DFT results

## Al₄As₇GaIn₃Sb (space group Pm, #6)
vdW-DF2 results
unit cell volume: 457.6 Å³
number of formula units Z: 1